DFT results

1. monoclinic CaAu3Ga2 [C2/m]: r2SCAN meta-GGA cell volume 712.1 Å³, number of atoms in the cell 36, volume per atom 19.78 Å³
2. trigonal Co4In3Sn2Sb [P3m1]: vdW-DF-C09 cell volume (Z = 1) 184.1 Å³
3. Cu16Zn8Sn8OTe7Se24 [Cm]: HSEsol cell volume (Z = 2) 3003 Å³
4. trigonal Cd5Hg3S8 [P3m1]: HSE06 hybrid DFT cell volume 410.9 Å³, number of formula units Z 1
5. cadmium telluride: r²SCAN+rVV10 cell volume 277.1 Å³, number of formula units Z 4, volume per atom 34.64 Å³
6. cubic K3NaNb4O12 [Im-3m]: PET-OMat-S (machine-learned potential) cell volume 528.9 Å³, number of formula units Z 2
7. C10H8 [P21/c]: PET-MAD-S 1.6+D3(BJ) (machine-learned potential) cell volume (36 atoms) 335.3 Å³, volume per atom 9.314 Å³
8. ThGe2 [Cmcm]: r2SCAN meta-GGA cell volume 283.0 Å³, number of atoms in the cell 12, volume per atom 23.58 Å³
9. AcOBr [P4/nmm]: HSE06 hybrid DFT cell volume (Z = 2) 140.6 Å³
10. trigonal InGa2AsSb2 [P3m1]: HSE06 hybrid DFT cell volume (6 atoms) 173.8 Å³
11. HfSnS4 [P-3m1]: PET-OMat-S+D3(BJ) (machine-learned potential) cell volume 132.4 Å³, number of atoms in the cell 6
12. Pd3Cu2Sb [Cmmm]: r2SCAN meta-GGA cell volume (Z = 2) 177.8 Å³
13. tetragonal V4Pd [I4/mmm]: r2SCAN meta-GGA cell volume 135.7 Å³, number of atoms in the cell 10
14. monoclinic mercuric sulfide [C2]: r²SCAN+D3(BJ) cell volume 288.9 Å³, number of atoms in the cell 12
15. tetragonal MnLi3Zn4 [P4/mmm]: MACE-MPA-0 (machine-learned potential) cell volume 117.4 Å³, number of atoms in the cell 8
16. rhombohedral IrPtNiSi3 [R3m]: HSE06 hybrid DFT cell volume (hexagonal axes) 266.0 Å³, number of formula units Z 3